Simulation summary

When rhombohedral VZrCN (R3m, no. 160) is calculated with DFT (PBEsol), the conventional cell volume (hexagonal axes) is 124.7 Å³ and the number of atoms in the cell is 12.

When tetragonal iron nitride Fe$_5$N (I4/m, no. 87) is calculated with DFT (r2SCAN), the conventional cell volume (12 atoms) is 130.9 Å³.

When hexagonal Hf$_4$AlB$_2$Te (P$\bar{6}$m2, no. 187) is calculated with MACE-MPA-0 (machine-learned potential), the conventional cell volume (8 atoms) is 146.0 Å³.

When rhombohedral LaAlO$_3$ is calculated with DFT (r2SCAN), the conventional cell volume (hexagonal axes) is 327.3 Å³ and the number of formula units Z is 6.

When monoclinic As$_2$Te$_3$ (C2/m, no. 12) is calculated with r2SCAN+rVV10, the conventional cell volume (20 atoms) is 585.0 Å³ and the volume per atom is 29.25 Å³.

When rhombohedral Mg$_2$STe (R3m, no. 160) is calculated with DFT (LDA), the conventional cell volume (hexagonal axes) is 319.5 Å³ and the number of formula units Z is 3.

We ran DFT (r2SCAN) on tetragonal titanium vanadium germanide Ti$_4$VGe$_3$ (I4/mcm, no. 140) and found that its conventional cell volume is 492.2 Å³, its number of atoms in the cell is 32 and its volume per atom is 15.38 Å³.

We ran r2SCAN+rVV10 on cubic lithium cadmium germanide Li$_2$CdGe (Fm$\bar{3}$m, no. 225) and found that its conventional cell volume (16 atoms) is 256.2 Å³.